{"compound": "Rb4Br3F", "space_group": "P2/c", "method": "r²SCAN+rVV10", "conventional cell volume [Å³]": 565.0, "number of atoms in the cell": 16}
{"compound": "C11H12FAtN4O3", "space_group": "P1", "method": "r²SCAN+D3(BJ)", "remark": "doubtful: the cell isn't fully relaxed", "conventional cell volume [Å³]": 324.1, "number of formula units Z": 1}